Computed values

Calculations on W4Mo2C3(010) surface (space group No. 8) (t_film = 9.0 Å) with HSE06 yield a DOS near E_F (about ±0.2 eV) of 0.531 states/eV per atom.

Calculations on Li3AlGeO5 (space group Pna21) with r2SCAN (remark: signs depend on the cell's orientation) yield a r33^ion of 1.50 pm/V, a r42^ion of -0.51 pm/V, a r23^ion of -0.30 pm/V, a r51^ion of -0.44 pm/V and a r13^ion of -0.33 pm/V.

With r2SCAN, we obtain for YMg12 (space group I4/mmm) an Y 4d partial density of states at the Fermi level per eV per Y atom of 1.26.

Calculations on TaPd2(100) surface (space group No. 71) (t_film = 4.3 Å) with PBEsol yield a γ_surf of 2.52 J/m².

With r²SCAN-L, we obtain for SnSe (space group No. 11) a computed minimum direct energy gap of 0.880 eV. Measurements on SnSe (orthorhombic, Pnma) find a smallest direct gap of 1.2 eV (300 K).

Calculations on BaPd2As2 (space group No. 123) with r2SCAN yield a magnitude of the As quadrupole coupling constant of 89.7 MHz and a position of the highest-frequency peak in the arsenic NQR spectrum of 44.8 MHz.

With r²SCAN+rVV10, we obtain for Sr8Bi5I (space group No. 82) a closest Sr–Bi contact distance of 3.31 Å and a closest Sr–I contact distance of 3.49 Å.

With PBEsol, we obtain for YAgAs (space group P-6m2) a Θ_D (elastic) of 282.4 K.

With r2SCAN, we obtain for La2Ag2O2TeS (space group No. 99) a CBM effective mass of 0.39 m_e.

Calculations on CsIn2CrCl6 (space group No. 31) with r²SCAN+U+rVV10 yield a magnetic moment per atom of 0.00 μ_B/atom.

With HSE06, we obtain for Sn vacancy in Ti2Pt2SnSi (space group Pm) (site 1b at 0.37 0.5 0.62) (remark: further charges may be stable) a transition level ε(-1/-2) measured from the VBM of 0.98 eV, a transition level ε(-1/-2) measured down from the CBM of 0.46 eV, a transition level ε(-2/-3) measured from the VBM of 1.22 eV, a transition level ε(-2/-3) measured down from the CBM of 0.22 eV, a transition level ε(-3/-4) measured from the VBM of 1.31 eV and a transition level ε(-3/-4) measured down from the CBM of 0.13 eV.

With HSE06 + SOC, we obtain for the AlAs0.75P0.25/GaAs interface (substrate: GaAs(001)) a band offset CBM(second layer) − CBM(first layer) of 0.035 eV, a band offset VBM(first layer) − VBM(second layer) of -0.671 eV, a computed energy gap of the first layer of 1.941 eV and a computed energy gap of the second layer of 1.304 eV.

Calculations on C20H28Ag2N4O10S2 (space group No. 2) with r²SCAN+rVV10 yield a 2p-projected electron count per N site in the occupied bands of 2.7, a barycentre of the filled part of the N 2p band referenced to the valence band edge E_v of -6.46 eV, a 1s-projected electron count per H site in the occupied bands of 0.6, a barycentre of the filled part of the H 1s band referenced to the valence band edge E_v of -6.55 eV, a 3p-projected electron count per S site in the occupied bands of 3.9 and a barycentre of the filled part of the S 3p band referenced to the valence band edge E_v of -3.60 eV.

Calculations on NbAs(001) on Ni2Si(001) with r²SCAN+rVV10 yield a shortest interatomic distance across the interface of 2.30 Å.

Calculations on Li5BiO5 (space group No. 12) with HSE06 yield a formation enthalpy of -1.69 eV per atom.

With HSE06 + SOC, we obtain for electrons in Hg2Cd2ZnTe5 (space group I-4m2) a Seebeck coefficient α for a doping density of 1e+18/cm³ at 300 K of -152 μV/K and a Seebeck coefficient α for a doping density of 1e+19/cm³ at 300 K of -48 μV/K.

With r2SCAN, we obtain for PuPdPt2 (space group No. 123) a Bader partial charge averaged over Pu sites of 1.56 e, a Bader partial charge averaged over Pd sites of -0.26 e and a Bader partial charge averaged over Pt sites of -0.65 e.

With r²SCANh, we obtain for LuTiTaO6 (space group No. 14) a computed smallest direct gap of 4.86 eV, a computed band gap with SOC of 4.84 eV, a theoretical density of 8.08 g/cm3 and a decomposition energy ΔE_d (compound minus competing phases) of -3 meV/atom.

Calculations on PdAg2Zn3 (space group No. 65) with r2SCAN yield an average Bader volume of Pd of 17.5 Å³, an average Bader volume of Ag of 17.5 Å³ and an average Bader volume of Zn of 12.4 Å³.

With r2SCAN, we obtain for Ca3Cu3Ga (space group No. 12) a reflectivity at 450 nm of 55 %, a reflectivity at 550 nm of 63 %, a reflectivity at 633 nm of 65 % and a reflectivity at 650 nm of 66 %.

Calculations on La2NiPtO6 (space group No. 12) with r²SCAN+U yield a formation enthalpy of -2.45 eV per atom.

With HSE06, we obtain for Ba4CrPa3O12 (space group No. 229) a computed E_gap of 0.22 eV.

With r2SCAN, we obtain for Sc6GeSe2S3 (space group No. 12) a closest Sc–S contact distance of 2.60 Å, a closest Sc–Ge contact distance of 2.65 Å and a closest Sc–Se contact distance of 2.75 Å.

Calculations on Sr2Au3Ga4Si2 (space group Cmmm) with r2SCAN yield a reflectivity at 450 nm of 52 %, a reflectivity at 550 nm of 53 %, a reflectivity at 633 nm of 54 % and a reflectivity at 650 nm of 55 %.

With r²SCAN+rVV10, we obtain for C5H6N4O (space group No. 4) a m_h at 3° to [100] of 12 m_e and a hole effective mass along [010] of 26 m_e.

With HSE06 + SOC, we obtain for electrons in Bi2Te2O7 (space group No. 12) a Seebeck coefficient α for a doping density of 1e+18/cm³ at 600 K of -698 μV/K, a Seebeck coefficient α for a doping density of 1e+19/cm³ at 600 K of -500 μV/K, a Seebeck coefficient α for a doping density of 1e+20/cm³ at 600 K of -310 μV/K and a Seebeck coefficient α for a doping density of 1e+21/cm³ at 600 K of -141 μV/K.

Calculations on Rb3PaO4 (space group Cmmm) with r2SCAN yield an electric field gradient V_zz at Pa of 51.8 ×10²¹ V/m² and an EFG asymmetry parameter η at the Pa site of 0.25.

Calculations on Sr2FeNbO6(010) surface (space group No. 14) (t_film = 5.6 Å) with r²SCAN+rVV10 (remark: not the ground state) yield a γ_surf of 1.25 J/m².

With r2SCAN, we obtain for Li3ScCd4 (space group No. 123) a wavelength of the dip in reflectivity of 570 nm and a reflectance at the dip of 60 %.

With r²SCAN + SOC, we obtain for electrons in Mg4P6N12Te (space group No. 217) a maximum S²σ/τ at 300 K for abs(S) ≥ 100 μV/K of 7.3 ×10¹⁰ W/(m K² s) and a maximum S²σ/τ at 600 K for abs(S) ≥ 100 μV/K of 25 ×10¹⁰ W/(m K² s).

With r2SCAN, we obtain for stannite-type Cu2ZnSiTe4 (+1.5% [110] uniaxial strain) a mean atomic volume of 26.8 Å³/atom.

Calculations on Ni5Sn (space group No. 12) with r2SCAN yield a formation enthalpy of -0.03 eV per atom.